DFT results

Cs2PdI4 (P4/mmm) | r2SCAN+rVV10 | volume: 49.0 Å³/atom
half-Heusler HfPtGe, +2% (110) biaxial strain | DFT-PBEsol | bulk modulus: 148 GPa